DFT (r2SCAN) predicts that the CaY₅Se₆ (101̄) surface [No. 12] (top layer CaY₅Se₆, then CaY₅Se₆) has a work function Φ of 2.5 eV.
DFT (r2SCAN) gives the Sc₃Rh₄Zn (101̄1) surface [No. 166] (top layer a half layer of Zn, then Rh) a work function Φ of 3.8 eV.